Computed values

| Compound | Symmetry | Functional | Unit cell volume [Å³] | Number of atoms in the cell |
|---|---|---|---|---|
| Ni6FeMn3 | Cm, #8 | r2SCAN | 234.6 | 20 |